Calculated properties

| compound | space group | theory | shortfall of the RPA's cohesive energy [eV per atom] |
|---|---|---|---|
| AlSbO4 | P-42_1m | derived from diffusion Monte Carlo on cohesion (with LDA's fixed nodes) and from the RPA on formation and cohesion (on r2SCAN's orbitals) | 0.31 |
| SrCaAl2Si2N6 | P1 | derived from diffusion Monte Carlo on cohesion (with LDA's fixed nodes) and from the RPA on formation and cohesion (on r2SCAN's orbitals) | 0.17 |
| BaMg2Se3 | Immm | derived from diffusion Monte Carlo on cohesion (with LDA's fixed nodes) and from the RPA on formation and cohesion (on r2SCAN's orbitals) | 0.21 |